First-principles data

Crystal	Space group	Functional	Electron band mass [mₑ]
Dy3TmS6	R-3	r2SCAN+rVV10	1.70